## MgTa<sub>2</sub>N<sub>4</sub> (Cmcm)
r²SCAN results
Ta NQCC (absolute value): 724 MHz
max. NQR freq. (Ta): 148 MHz

## Ti2CoRh (Fm-3m)
r²SCAN results
Ti-3d N(E<sub>F</sub>) per eV per Ti atom: 0.89
Co-3d N(E<sub>F</sub>) per eV per Co atom: 0.21
Rh-4d N(E<sub>F</sub>) per eV per Rh atom: 0.28

## Ba2B10O17 (P-1)
HSE06 results
computed band-gap energy: 7.63 eV

## TaNi2Ir (Amm2)
r²SCAN results
Im ε<sub>inter</sub> at ħω = 3 eV: 25
Im ε<sub>inter</sub> at ħω = 5 eV: 12

## Pd<sub>3</sub>PtGe<sub>2</sub> (C2/c)
SevenNet-0 (machine-learned potential) results
minimum optical phonon frequency ω<sub>min</sub> at the Γ point (imaginary modes negative): 23.58 cm^-1

## Ba<sub>2</sub>Ni(OH)<sub>6</sub> (P2<sub>1</sub>/c)
r2SCAN+U and HSE06 results
max. polar LO freq.: 3738 cm^-1

## TmBe13 (Fm-3c), neutral Tm vacancy, Tm-rich
r²SCAN results
formation energy of the unrelaxed defect: 5.13 eV

## TiMoC<sub>2</sub> (R-3m)
r²SCAN results
shear modulus μ: 211 GPa
Young's modulus (Y): 516 GPa

## Rb2NaAgF6 (Fm-3m)
HSE06 results
computed band-gap energy: 2.84 eV

## Sr<sub>2</sub>CuPoO<sub>6</sub> (I4/m)
r2SCAN shifted to the HSE06 gap results
computed absorption threshold measured from the band-gap energy: 0.19 eV
direct optical absorption onset E<sub>onset</sub> at 10 μm⁻¹: 1.37 eV
direct contribution to the absorption coefficient at 589 nm: 35 per μm
ideal PCE at 0.5 μm absorber thickness (direct transitions only): 27.1 %

## Ba<sub>2</sub>Au<sub>2</sub>Bi<sub>3</sub> (C2/m)
r2SCAN+rVV10 results
hyperbolic bandwidth: 0.00 eV
mean ε2 over 800–2500 nm (interband only, no Drude term): 32

## NdTa3O9 (P21/m)
r²SCAN results
shear modulus μ: 93.1 GPa
Young's modulus (Y): 230 GPa
negative ratio of transverse to axial strain: 0.24
mass density: 8.25 g cm⁻³
inverse volume compressibility: 146 GPa
universal anisotropy index A^U: 0.64

## Tl<sub>3</sub>Zr in contact with alumina
r2SCAN with HSE06 band edges results
remark: a learned potential made the glass; doubtful
Schottky barrier Φ<sub>p</sub>: 4.617 eV

## Fe<sub>3</sub>Co<sub>5</sub> (P3m1), gold-on-cobalt substitution (site 1 of 5), Au doping level: 20%
r²SCAN results
density of states N(E) averaged over approximately E<sub>F</sub> ± 0.4 eV: 0.826 states/eV per atom
spin polarisation in the vicinity of the Fermi level: -66.82 %
maximum local spin moment: 2.989 μ_B

## Pd<sub>5</sub>SnTe<sub>2</sub> (I4/mmm)
r2SCAN+rVV10 results
minimum palladium–tellurium bond distance d<sub>min</sub>: 2.64 Å
NN Pd–Pd separation: 2.81 Å
minimum palladium–tin bond distance d<sub>min</sub>: 2.81 Å

## TlCuPuSe<sub>2</sub>S (P2<sub>1</sub>/m)
r2SCAN+rVV10 results
Tl-6s N(E<sub>F</sub>) per eV per Tl atom: 0.010
Tl-6p N(E<sub>F</sub>) per eV per Tl atom: 0.014
Cu-3d N(E<sub>F</sub>) per eV per Cu atom: 0.21
Pu-6d N(E<sub>F</sub>) per eV per Pu atom: 0.052
Pu-5f N(E<sub>F</sub>) per eV per Pu atom: 1.39
Se-4p N(E<sub>F</sub>) per eV per Se atom: 0.17

## Na<sub>2</sub>HgOCl<sub>2</sub> (Cmcm)
r2SCAN+rVV10 results
electron effective mass along [001]: 0.58 m_e
m<sub>e</sub>*[010]: 0.73 m_e
electron effective mass along [100]: 0.94 m_e

## Y<sub>6</sub>IrAg<sub>5</sub> (Cmmm)
r²SCAN results
intensity reflection coefficient at 450 nm: 34 %
intensity reflection coefficient at 550 nm: 43 %
intensity reflection coefficient at 633 nm: 49 %
intensity reflection coefficient at 650 nm: 50 %

## ZrF4 (P42/m)
an optimally tuned hybrid with spin-orbit coupling results
computed band-gap energy: 10.07 eV

## Sc2RhGe2 (P4/mbm)
r²SCAN results
wavelength at the reflectance minimum: 530 nm
reflectance at the dip: 45 %

## Cs4IBr3 (Cmmm)
HSE06 results
computed E<sub>g</sub> (direct): 5.11 eV
computed band-gap energy (incl. SOC): 4.83 eV
computed direct band gap with SOC: 4.83 eV

## Ba<sub>2</sub>HfSe<sub>2</sub>S<sub>2</sub> (I4/mmm), nitrogen-on-sulfur substitution
HSE06 results
ε(0/1-) − E<sub>v</sub>: 0.41 eV
E<sub>c</sub> − ε(0/1-): 1.00 eV

## BaDy<sub>2</sub>PdO<sub>5</sub> (P4/mbm), potassium-on-barium substitution, at the allowed chemical potentials that minimize its formation energy
r2SCAN with HSE06 band edges results
remark: further charges may be stable
formation energy in the +1 charge state with the Fermi level at the valence band maximum: 1.34 eV
formation energy in the -1 charge state with the Fermi level at the valence band maximum: 1.49 eV

## Ba<sub>4</sub>LaPu<sub>3</sub>O<sub>12</sub> (C2/m)
r2SCAN+U results
E<sub>hull</sub>: 30 meV atom⁻¹
mass density: 7.74 g cm⁻³